Q: What does r2SCAN meta-GGA give for Fe2CoGe (F-43m)?
A: The net magnetic moment is 5.89 μB per formula unit.

Q: What does r2SCAN+U give for orthorhombic CrO$_6$Sb$_3$ (Ima2, no. 46)?
A: The total spin moment is 0.00 μB per formula unit.

Q: What does r2SCAN meta-GGA give for rhombohedral GeS$_3$Y$_4$ (R-3m, no. 166)?
A: The net magnetic moment is 0.00 μB/formula unit.

Task: estimate the optB86b-vdW result for half-Heusler MnPdSb.
Answer: magnetic moment 4.05 μB/formula unit

Task: estimate the r2SCAN meta-GGA result for tetragonal Mg$_3$O$_{12}$Si$_3$Tb$_2$ (I4$_1$/acd, no. 142) (remark: 4f moments left out).
Answer: total moment μ$_{tot}$ 0.00 μB per formula unit

Q: What does r2SCAN meta-GGA give for hexagonal CoPTa (P-62m, no. 189)?
A: The total moment μ$_{tot}$ is 0.00 μB per formula unit.

Task: estimate the r2SCANh result for cubic Cs$_2$HgTe (Fm-3m, no. 225).
Answer: total spin moment 0.00 μB/formula unit

Task: estimate the r2SCAN meta-GGA result for orthorhombic In$_4$La$_3$ (Immm, no. 71).
Answer: magnetic moment 0.83 μB/formula unit

Task: estimate the PBEsol+SOC result for tetragonal Ni$_8$Ti (I4/mmm, no. 139).
Answer: total magnetic moment 1.92 μB/formula unit

Task: estimate the TASK result for tetragonal Cu$_2$FePt (I-4m2, no. 119).
Answer: net moment 3.78 μB/formula unit

Task: estimate the r2SCAN+U result for Sr3FeRhO7 (I4mm).
Answer: total moment μ$_{tot}$ 0.00 μB per formula unit

Q: What does r2SCAN meta-GGA give for NaTl4F12 (I4/mmm)?
A: The magnetic moment per formula unit is 0.00 μB.